LiYBr4 (P2/m)
functional: r2SCAN+rVV10
in-plane electron mass: 0.82 m₀
density of states effective mass for electrons: 2.0 m₀
electron effective density of states (Nc) at room temperature: 6.8e+19 cm⁻³
splitting between the lowest and second-lowest conduction bands: 1.40 eV
effective mass (holes): 1.7 m₀
in-plane hole mass: 3.2 m₀